Calculated properties

formula; symmetry; functional; result
Ba₄Mg₂Sb₃As; Cm, monoclinic; DFT-PBEsol; unit-cell volume (20 atoms) 715.0 Å³
α-iron; -; DFT-r2SCAN; "unit cell volume 23.56 Å³; number of atoms in the cell 2; volume per atom 11.78 Å³"